Calculated properties

SnGe3 (tin germanide) (space group Cm, #8) was studied in DFT (PBE), where its conventional cell volume equals 216.0 Å³ and its number of formula units Z equals 2. AgAl4InSe8 (silver aluminum indium selenide) (space group P-42m, #111) was studied in r2SCAN meta-GGA, where its conventional cell volume (Z = 1) equals 359.4 Å³. Within r2SCAN meta-GGA, La3LuCu4O4 (lanthanum lutetium copper oxide) (space group I4mm, #107) is found to have a conventional cell volume of 452.4 Å³ and a number of formula units Z of 2. RbMo(SO4)2 (space group P-3, #147) was studied in r2SCAN+U, where its conventional cell volume equals 177.4 Å³, its number of atoms in the cell equals 12 and its volume per atom equals 14.78 Å³. MnNi5Cu6 intermetallic (space group Immm, #71) was studied in SevenNet-0 (machine-learned potential), where its conventional cell volume (24 atoms) equals 277.1 Å³ and its volume per atom equals 11.55 Å³. Within PET-MAD-S 1.6 (machine-learned potential), W3CrO12 (tungsten chromium oxide) (space group Pmm2, #25) is found to have a conventional cell volume of 216.9 Å³ and a number of atoms in the cell of 16. Within PET-OMAD-S (machine-learned potential), Ba2ScTaS6 (barium scandium tantalum sulfide) (space group R-3, #148) is found to have a conventional cell volume (hexagonal axes) of 697.2 Å³ and a number of atoms in the cell of 30. Within MACE-MPA-0+D3(BJ) (machine-learned potential), SrH2PbO2Cl2 (space group Cm, #8) is found to have a conventional cell volume of 284.2 Å³, a number of atoms in the cell of 16 and a volume per atom of 17.76 Å³. Within DFT (PBEsol), YSc2InAs4 (yttrium scandium indium arsenide) (space group I4/mmm, #139) is found to have a conventional cell volume (Z = 2) of 349.5 Å³. Within r2SCAN+rVV10, Ag4PtSe3 (silver platinum selenide) (space group P-1, #2) is found to have a conventional cell volume of 952.3 Å³ and a number of formula units Z of 6. GaAl3AsSb3 (space group R3m) was studied in DFT (PBE), where its conventional cell volume (hexagonal axes) equals 683.1 Å³ and its number of formula units Z equals 3. Within DFT (PBEsol), PtPdZn2 intermetallic (space group Pmmm, #47) is found to have a conventional cell volume (4 atoms) of 55.43 Å³ and a volume per atom of 13.86 Å³. Within r2SCAN+rVV10, Mg10Cd4SnTe16 (magnesium cadmium tin telluride) (space group Pma2, #28) is found to have a conventional cell volume of 2113 Å³ and a number of atoms in the cell of 62. Within r2SCAN+rVV10, KAgPdBr6 (potassium silver palladium bromide) (space group R3, #146) is found to have a conventional cell volume (hexagonal axes) of 737.1 Å³, a number of atoms in the cell of 27 and a volume per atom of 27.30 Å³. Within DFT (PBEsol), InC (indium carbide) (space group Fm-3m, #225) is found to have a conventional cell volume of 107.6 Å³ and a number of atoms in the cell of 8. Within r2SCAN meta-GGA, SrAg2 intermetallic (space group Imma, #74) is found to have a conventional cell volume of 306.4 Å³ and a number of atoms in the cell of 12. Within AM05, Ge9C (space group I-4, #82) is found to have a conventional cell volume (Z = 2) of 408.0 Å³ and a volume per atom of 20.40 Å³. SnSi3 (space group Pmmn) was studied in PET-OMat-S (machine-learned potential), where its conventional cell volume (8 atoms) equals 190.3 Å³ and its volume per atom equals 23.78 Å³. Within r2SCAN meta-GGA, Ta3Nb5GaGe7As8 (space group Pm, #6) is found to have a conventional cell volume of 406.8 Å³ and a number of atoms in the cell of 24. Within AM05, Li2MnCoP2 (lithium manganese cobalt phosphide) (space group P-4m2, #115) is found to have a conventional cell volume (6 atoms) of 78.15 Å³. Within MACE-MPA-0 (machine-learned potential), Ba2SrCu6Al3 intermetallic (space group C2/m, #12) is found to have a conventional cell volume (24 atoms) of 550.5 Å³ and a volume per atom of 22.94 Å³. SrPtCd intermetallic (space group P-62m, #189) was studied in DFT-LDA, where its conventional cell volume (9 atoms) equals 202.9 Å³. Nb6Mo5Co (space group Immm) was studied in DFT (PBEsol), where its conventional cell volume (Z = 2) equals 381.0 Å³ and its volume per atom equals 15.87 Å³. Within vdW-DF3-opt2, SiO2 (space group Ibam, #72) is found to have a conventional cell volume of 459.3 Å³, a number of atoms in the cell of 36 and a volume per atom of 12.76 Å³.